We ran r2SCAN+rVV10 on EuGe₂I₆ (space group C2/m, No. 12) and found that its Ge NQCC (absolute value) is 3.17 MHz and its highest zero-field quadrupole resonance frequency of the Ge nuclei is 0.519 MHz.